DFT results

Yb4As2O (#139) by r2SCAN+D4 -> onset of strong absorption (10 per μm) 2.393 eV, reflectance at 589 nm 27.26 %, refractive index at 589 nm 3.155, extinction coefficient at 589 nm 0.293, refractive index at 193 nm 1.670, extinction coefficient at 193 nm 1.627
antimony trisulfide (#11) by HSE06+D3 -> onset of strong absorption (10 per μm) 2.070 eV, reflectance at 589 nm 41.37 %, refractive index at 589 nm 4.542, extinction coefficient at 589 nm 0.523, refractive index at 193 nm 1.540, extinction coefficient at 193 nm 2.004; vs measured: Sb2S3 (Pnma): refractive index = 3.308 (at 1550 nm, crystalline state, ellipsometry)